AsGa2InSb2 (Imm2, no. 44) / r²SCAN+D4 / unit cell volume: 339.5 Å³ / number of formula units Z: 2
AlN3Sc2 (P-3m1, no. 164) / PBE / unit cell volume (6 atoms): 62.79 Å³
PbCd4Te5 (I4/m) / PBEsol / cell volume: 564.3 Å³ / number of formula units Z: 2
NiSO4·H2O (C2/c, no. 15) / BLYP / volume of the unit cell: 371.2 Å³ / number of formula units Z: 4
Pd8Zn9 (Immm, no. 71) / r2SCAN / conventional cell volume: 472.9 Å³ / number of atoms in the cell: 34
Pr5Ni6In11 (Cmmm) / r2SCAN / unit cell volume: 946.4 Å³ / number of atoms in the cell: 44
Cu2Ir3Zn3 (Immm, no. 71) / SevenNet-l3i5 (machine-learned potential) / cell volume: 216.0 Å³ / number of formula units Z: 2
La3NTe (Pnma, no. 62) / r²SCAN+rVV10 / cell volume (20 atoms): 531.0 Å³